First-principles data

K3EuAs2O8 [P21/m, no. 11]; r²SCAN; energy of formation: -2.10 eV/atom